Calculated properties

1. Ga2TeSe (space group P-6m2, no. 187), substitutional Sb on the Te site, site fraction 1/8: DFT (LDA) (remark: doubtful) net spin magnetic moment per cell 0.000 Bohr magnetons, largest on-site spin moment 0.000 Bohr magnetons
2. ilmenite-type ZnTiO3, substitutional Na on the Ti site, site fraction 1/8: DFT-PBEsol net spin magnetic moment per cell 3 Bohr magnetons, largest on-site spin moment 0.314 Bohr magnetons